Calculated properties

With r²SCAN, we obtain for monoclinic BaPdIO6 (C2, no. 5) an I–O nearest-neighbor distance of 1.86 Å, a Pd–O nearest-neighbor distance of 2.01 Å and a Ba–O nearest-neighbor distance of 2.67 Å.

With r²SCAN, we obtain for tetragonal Hf2TiNi9 (P4/mmm, no. 123) a NN Ni–Ni separation of 2.52 Å, a Ti–Ni nearest-neighbor distance of 2.52 Å and a Hf–Ni nearest-neighbor distance of 2.59 Å.

With r²SCAN, we obtain for tetragonal Ag2CdTiS4 (I-42m, no. 121) a Ti–S nearest-neighbor distance of 2.28 Å, an Ag–S nearest-neighbor distance of 2.54 Å and a Cd–S nearest-neighbor distance of 2.56 Å.

Calculations on monoclinic DySc2In3Te6 (C2/m, no. 12) with r²SCAN+rVV10 yield a Sc–Te nearest-neighbor distance of 2.95 Å, a Dy–Te nearest-neighbor distance of 3.05 Å and an In–Te nearest-neighbor distance of 3.29 Å.